First-principles data

r2SCAN+rVV10 gives ThPt (Cmcm) a volume per atom of 24 Å3/atom.